Calculated properties

With HSE06 hybrid DFT, we obtain for BaCu2Te2O6Cl2 (space group P21) a max. abs. magnetic moment per Cu atom (within atomic spheres) of 0.74 μB. Calculations on AlGaScN3 (space group Imm2) with DD-r2SCANH yield a computed smallest direct gap of 3.627 eV. Calculations on copper chromate (CuCrO4) (space group C2/c) with r2SCAN and HSE06 yield a strongest infrared line wavenumber of 880 1/cm, an integrated intensity of the strongest infrared absorption band of 1699 km/mol, an infrared intensity sum of 4689 km/mol and a highest polar LO phonon frequency of 1013 1/cm. Calculations on AlGa2P2As (space group I-4m2) with r2SCAN meta-GGA yield a computed smallest direct gap of 1.808 eV. Calculations on chlorine incorporated on the boron sublattice in tetragonal dichromium boride (doped with 25% chlorine) with r2SCAN meta-GGA (remark: doubtful) yield a volume change per atom of 5.283 %. With r2SCAN meta-GGA, we obtain for Al3NAs2 (space group P3m1) a mean atomic volume of 18 Å³/atom. With HSE06 hybrid DFT, we obtain for Pt2Rb3O4 (space group Cmcm) a computed band gap Eg of 1.1 eV. Calculations on Co3Rh (space group P-6m2) with HSE06 hybrid DFT yield a mean atomic volume of 13 Å³/atom. With r2SCAN meta-GGA, we obtain for AgSc2Si3 (space group Fmmm) a resistivity–mean free path product along the worst axis of 30.8 ×10⁻¹⁶ Ω m². Calculations on VMgO3 (space group Cmcm) with r2SCAN+U yield a gravimetric heat capacity at constant volume (298 K) of 0.722 kJ/(kg K). With LMBJ, we obtain for BiHgBaNa (space group F-43m) ((111) in-plane biaxial strain of +1.5%) an electron effective mass of 0.22 m_0. With r2SCAN meta-GGA, we obtain for RuFe2Nb9 (space group C2/m) ((001) in-plane biaxial strain of +2%) a lowest optical phonon frequency at Γ (imaginary shown as negative) of 101.1 1/cm.